{"compound": "Si1 Ti1", "space_group": "Cmmm, No. 65", "method": "LDA", "cell volume [Å³]": 55.18, "number of atoms in the cell": 4}